With r²SCAN+U shifted to the HSE06 gap, we obtain for monoclinic Ga2V2O7 (#15) a theoretical absorption onset relative to the band gap of 0.06 eV, an absorption threshold for vertical transitions at α = 10 μm⁻¹ of 2.50 eV, an α at 589 nm (direct transitions only) of 0.00 per μm and a η_max of an ideal 0.5 μm thick solar cell (direct transitions only) of 12.8 %.

With r²SCAN shifted to the HSE06 gap, we obtain for rhombohedral Mg2Co3CrS8 (#166) a theoretical absorption onset relative to the band gap of 0.45 eV, an absorption threshold for vertical transitions at α = 10 μm⁻¹ of 2.66 eV, an α at 589 nm (direct transitions only) of 0.00 per μm and a η_max of an ideal 0.5 μm thick solar cell (direct transitions only) of 12.2 %.